DFT results

rock-salt NaCl [Fm-3m] / PBEsol / cell volume V (Z = 4): 176.6 Å³
tetragonal SrGaN [P4/nmm] / vdW-DF3-opt2 / cell volume: 111.1 Å³ / number of atoms in the cell: 6 / volume per atom: 18.52 Å³
trigonal YScInN3 [P3m1] / PET-MAD-S 1.6 (machine-learned potential) / unit cell volume (Z = 1): 76.84 Å³
TiSnS2Se2 [Pm] / r²SCAN+D3(BJ) / cell volume (Z = 1): 137.8 Å³
hexagonal diiron silicide (Fe2Si) [P6_3/mmc] / PBEsol / conventional cell volume (Z = 2): 65.85 Å³ / volume per atom: 10.98 Å³
rhombohedral Rh4Ru [R-3m] / r2SCAN / unit cell volume (hexagonal axes, 15 atoms): 205.1 Å³ / volume per atom: 13.67 Å³
trigonal Pb4SiGe3 [P3m1] / PET-OMAD-S (machine-learned potential) / cell volume V: 249.2 Å³ / number of formula units Z: 1
monoclinic Sn2SeS [Cm] / PBEsol / unit-cell volume: 483.6 Å³ / number of formula units Z: 4
rhombohedral CdAlPTe [R3m] / PBEsol / unit cell volume (hexagonal axes, 12 atoms): 315.2 Å³
rhombohedral Cd2SeTe [R3m] / r2SCAN / unit cell volume (hexagonal axes): 384.9 Å³ / number of formula units Z: 3
tetragonal ordered Hf0.5Ti1.5P [I4mm] / r²SCAN+SOC / cell volume V (12 atoms): 184.5 Å³ / volume per atom: 15.38 Å³
tetragonal MoAl4 [I4/m] / r2SCAN / cell volume V (10 atoms): 150.8 Å³ / volume per atom: 15.08 Å³
tetragonal InAlSb2 [P-4m2] / r2SCAN / cell volume V: 128.9 Å³ / number of formula units Z: 1 / volume per atom: 32.22 Å³
cubic Hf2CrPd [Fm-3m] / PBEsol / conventional cell volume: 265.9 Å³ / number of formula units Z: 4
hexagonal zirconium monotelluride (ZrTe) [P-6m2] / N12-SX / cell volume V (Z = 1): 47.09 Å³
tetragonal Li2TaNbO6 [P4/mmm] / MACE-MPA-0 (machine-learned potential) / unit cell volume: 125.9 Å³ / number of formula units Z: 1 / volume per atom: 12.59 Å³
orthorhombic magnesium orthovanadate (Mg3V2O8) [Cmce] / r2SCAN / cell volume V: 572.0 Å³ / number of formula units Z: 4 / volume per atom: 11.00 Å³
Ca3AsSb [Pm-3m] / AM05 / unit cell volume: 160.4 Å³ / number of atoms in the cell: 5
hexagonal Nb6As5S4 [P-62m] / B3LYP / unit cell volume (15 atoms): 294.4 Å³
tetragonal Ag2HgSnTe4 [I-42m] / r²SCAN+rVV10 / volume of the conventional unit cell: 534.4 Å³ / number of formula units Z: 2
trigonal nickel perrhenate (NiRe2O8) [P-3m1] / r²SCAN+U / cell volume V (11 atoms): 175.7 Å³
orthorhombic Ti3Ni3Zn2Ga [Amm2] / r2SCAN / cell volume: 242.3 Å³ / number of atoms in the cell: 18 / volume per atom: 13.46 Å³
monoclinic Mg2Cd2STe3 [Cm] / r2SCAN / conventional cell volume: 504.9 Å³ / number of atoms in the cell: 16 / volume per atom: 31.55 Å³
rhombohedral V2Mn3CoSn2 [R3m] / PBEsol / unit cell volume (hexagonal axes): 310.9 Å³ / number of atoms in the cell: 24
trigonal Ba2ReGeO6 [P-3m1] / PBEsol / volume of the conventional unit cell: 147.6 Å³ / number of formula units Z: 1
BaSbS3 [P21/c] / r²SCAN+rVV10 / volume of the conventional unit cell: 574.0 Å³ / number of formula units Z: 4
spinel CdCr2Se4 [Fd-3m] / r²SCAN+D3 (remark: D3 may have made this false) / volume of the unit cell: 1240 Å³ / number of atoms in the cell: 56
B4Al3NP6 [R3m] / HISS / volume of the unit cell (hexagonal axes): 574.2 Å³ / number of formula units Z: 3
rhombohedral BaPbTi2O6 [R3m] / SevenNet-l3i5 (machine-learned potential) / unit cell volume (hexagonal axes, Z = 3): 397.2 Å³ / volume per atom: 13.24 Å³
hexagonal Ta7MoN8 [P-6m2] / r2SCAN / unit cell volume: 170.9 Å³ / number of formula units Z: 1 / volume per atom: 10.68 Å³
monoclinic Rh2NiCu [Cm] / LDA / conventional cell volume (8 atoms): 96.21 Å³ / volume per atom: 12.03 Å³
monoclinic ordered WS1.5Se0.5 [Cm] / PBE+D3(BJ) / conventional cell volume: 215.5 Å³ / number of atoms in the cell: 12